DFT results

monoclinic Al2Ga2In2PN5 (C2) / DFT-PBEsol / unit cell volume: 651.5 Å³ / number of formula units Z: 4
monoclinic FeBa2SiO6 (P21) / DFT-r2SCAN / unit cell volume (Z = 2): 330.0 Å³
orthorhombic In2Ba5Se8 (Cmcm) / r²SCAN+rVV10 / unit cell volume (60 atoms): 2047 Å³
cubic AsTe (Fm-3m) / DFT-r2SCAN / unit cell volume: 205.6 Å³ / number of atoms in the cell: 8
Mg3Be2Zr2N6 (R-3m) / DFT-r2SCAN / unit cell volume (hexagonal axes): 392.3 Å³ / number of formula units Z: 3 / volume per atom: 10.06 Å³
tetragonal Al2RuFe (P4/mmm) / SevenNet-l3i5 (machine-learned potential) / unit cell volume (4 atoms): 52.13 Å³
orthorhombic ordered GeS0.5Se0.5 (Pmc21) / rVV10 / unit cell volume: 189.6 Å³ / number of atoms in the cell: 8
Hg2CdZnS4 (Pmm2) / r²SCAN+rVV10 / unit cell volume: 190.0 Å³ / number of atoms in the cell: 8
rhombohedral TiAl2SrO6 (R32) / SevenNet-0 (machine-learned potential) / unit cell volume (hexagonal axes, Z = 3): 311.8 Å³ / volume per atom: 10.39 Å³
NaGeI3 (Cmc21) / r²SCAN+rVV10 / unit cell volume: 684.8 Å³ / number of formula units Z: 4 / volume per atom: 34.24 Å³
orthorhombic Pb5S3Se2 (Immm) / DFT-PBEsol / unit cell volume: 535.6 Å³ / number of formula units Z: 2
tetragonal Al7Ga8Cu16BiTe32 (P-4) / HSEsol / unit cell volume (64 atoms): 1736 Å³ / volume per atom: 27.12 Å³
cubic SnCuRuMg (F-43m) / rev-vdW-DF2 / unit cell volume: 252.4 Å³ / number of formula units Z: 4
hexagonal VSe (P63/mmc) / DFT-r2SCAN (remark: not the ground state; doubtful) / unit cell volume: 77.07 Å³ / number of atoms in the cell: 4
rhombohedral RuFrF6 (R-3m) / DFT-r2SCAN / unit cell volume (hexagonal axes): 464.8 Å³ / number of atoms in the cell: 24 / volume per atom: 19.37 Å³
triclinic Ga2Ag2SeS3 (P1) / MACE-MPA-0 (machine-learned potential) / unit cell volume: 184.8 Å³ / number of formula units Z: 1 / volume per atom: 23.10 Å³
orthorhombic NiScSi2 (Cmcm) / DFT-r2SCAN / unit cell volume: 235.4 Å³ / number of atoms in the cell: 16
orthorhombic Nb2Hf3C2N3 (Imm2) / PET-OMat-S (machine-learned potential) / unit cell volume (20 atoms): 233.9 Å³
tetragonal SnAgIn2 (P4/mmm) / DFT-PBE / unit cell volume (Z = 1): 96.18 Å³ / volume per atom: 24.04 Å³
cubic K2SiF6 (Fm-3m) / DFT (LDA) / unit cell volume: 461.2 Å³ / number of formula units Z: 4
cubic AgLa (Pm-3m) / DFT-r2SCAN / unit cell volume (2 atoms): 55.65 Å³
rock-salt VN (Fm-3m) / LAK / unit cell volume (Z = 4): 71.01 Å³
monoclinic Hf2S3 (C2/m) / SevenNet-0 (machine-learned potential) / unit cell volume: 395.4 Å³ / number of atoms in the cell: 20 / volume per atom: 19.77 Å³
monoclinic Ti4W (C2/m) / DFT-r2SCAN / unit cell volume (10 atoms): 167.8 Å³ / volume per atom: 16.78 Å³